First-principles data

r²SCAN predicts that Ca2PdAgP2 [Amm2] has a cell volume V of 245.4 Å³ and a number of formula units Z of 2. PET-OMAD-S (machine-learned potential) predicts that MgCdZn₂Se₄ [Pmm2, no. 25] has a volume of the unit cell of 197.3 Å³ and a number of formula units Z of 1. SCAN predicts that TaC [F-43m] has a unit-cell volume (8 atoms) of 110.2 Å³. MS2 gives Re [Fm-3m] a volume of the conventional unit cell (4 atoms) of 58.07 Å³.